* tetragonal ZrV₂Al₅ (space group I4/mmm): r²SCAN logarithmic derivative of the magnetic moment with respect to volume 13.9, inverse volume compressibility 102 GPa
* hcp cobalt: r²SCAN logarithmic derivative of the magnetic moment with respect to volume 0.51, inverse volume compressibility 231 GPa; vs experiment: bulk modulus 185 GPa (compressibility)
* tetragonal Ni₅SnS₂ (space group I4/mmm): r2SCAN+rVV10 logarithmic derivative of the magnetic moment with respect to volume 1.52, inverse volume compressibility 53.7 GPa
* MnInAlF6 (space group P312): r2SCAN+U logarithmic derivative of the magnetic moment with respect to volume 0.00, inverse volume compressibility 36.1 GPa
* tetragonal MnPd₂Zn (space group I4/mmm): r²SCAN logarithmic derivative of the magnetic moment with respect to volume 0.33, inverse volume compressibility 150 GPa
* orthorhombic MnIrSi (space group Pnma): r²SCAN logarithmic derivative of the magnetic moment with respect to volume 0.58, inverse volume compressibility 175 GPa
* monoclinic Ba₄Ag₃Te (space group Pm): r²SCAN logarithmic derivative of the magnetic moment with respect to volume 2.81, inverse volume compressibility 23.5 GPa
* triclinic Co(O₂)F₄ (space group P1̄): r2SCAN+U+rVV10 logarithmic derivative of the magnetic moment with respect to volume 0.15, inverse volume compressibility 11.6 GPa
* tetragonal Ti₃FeCo₂ (space group P4/mmm): r²SCAN logarithmic derivative of the magnetic moment with respect to volume 2.98, inverse volume compressibility 149 GPa
* monoclinic Cr₅S₈ (space group C2/m): r²SCAN logarithmic derivative of the magnetic moment with respect to volume 0.44, inverse volume compressibility 67.7 GPa
* tetragonal NbCrPt₆ (space group P4/mmm): r²SCAN logarithmic derivative of the magnetic moment with respect to volume 0.29, inverse volume compressibility 247 GPa
* tetragonal Ti₃Au₂In (space group P4/mmm): r²SCAN logarithmic derivative of the magnetic moment with respect to volume 0.87
* Ti5B2Te (space group I4/mcm): r²SCAN logarithmic derivative of the magnetic moment with respect to volume -0.89, inverse volume compressibility 144 GPa
* monoclinic Sr₂ZnTaO₆ (space group C2/m): r²SCAN logarithmic derivative of the magnetic moment with respect to volume 0.40, inverse volume compressibility 137 GPa
* MnFe6Al3 (space group P21/m): r²SCAN logarithmic derivative of the magnetic moment with respect to volume 0.79, inverse volume compressibility 131 GPa
* monoclinic Cu₂O₂F (space group C2/c): r²SCAN logarithmic derivative of the magnetic moment with respect to volume -0.56, inverse volume compressibility 47.0 GPa
* tetragonal Nb₅CrMn₄ (space group P4/mmm): r²SCAN logarithmic derivative of the magnetic moment with respect to volume 8.67, inverse volume compressibility 217 GPa
* tetragonal HfFe₂B₂ (space group I4/mmm): r²SCAN logarithmic derivative of the magnetic moment with respect to volume 1.20, inverse volume compressibility 230 GPa
* monoclinic Sc₂CrFeSi₂C (space group Cm): r²SCAN logarithmic derivative of the magnetic moment with respect to volume 2.09, inverse volume compressibility 138 GPa
* tetragonal Hf₄FeCu (space group P4/mmm): r²SCAN logarithmic derivative of the magnetic moment with respect to volume 2.99, inverse volume compressibility 126 GPa
* tetragonal Bi₂FeO₆ (space group P4₂/mnm): r2SCAN+U logarithmic derivative of the magnetic moment with respect to volume 0.14, inverse volume compressibility 154 GPa
* V3NiIr2 (space group Cmmm): r²SCAN logarithmic derivative of the magnetic moment with respect to volume 10.1, inverse volume compressibility 252 GPa
* orthorhombic La₃Co₂Ge₇ (space group Cmmm): r²SCAN logarithmic derivative of the magnetic moment with respect to volume 6.83, inverse volume compressibility 89.9 GPa
* tetragonal KNi₂S₂ (space group I4/mmm): r²SCAN logarithmic derivative of the magnetic moment with respect to volume 1.35, inverse volume compressibility 47.3 GPa
* tetragonal ZrMn₂Ni₉ (space group P4/mmm): r²SCAN logarithmic derivative of the magnetic moment with respect to volume 0.82, inverse volume compressibility 182 GPa
* Mg16MnAl12 (space group Cm): r²SCAN logarithmic derivative of the magnetic moment with respect to volume 0.40, inverse volume compressibility 54.8 GPa
* rhombohedral V₃MnRu₄ (space group R3̄m): r²SCAN logarithmic derivative of the magnetic moment with respect to volume 0.51, inverse volume compressibility 250 GPa
* monoclinic Ti₄Co₂Ni₃ (space group C2/m): r²SCAN logarithmic derivative of the magnetic moment with respect to volume 2.34, inverse volume compressibility 159 GPa
* trigonal Ti₆NbMo₂ (space group P3̄m1): r²SCAN logarithmic derivative of the magnetic moment with respect to volume 2.70, inverse volume compressibility 138 GPa
* trigonal Zr₃VIn₂C₂ (space group P3m1): r²SCAN logarithmic derivative of the magnetic moment with respect to volume 3.69, inverse volume compressibility 122 GPa
* Nb2Co2Al (space group P4/mbm): r²SCAN logarithmic derivative of the magnetic moment with respect to volume 3.77, inverse volume compressibility 177 GPa
* cubic Sr₂Ca₆Au (space group Fm3̄m): r²SCAN logarithmic derivative of the magnetic moment with respect to volume 1.14, inverse volume compressibility 18.2 GPa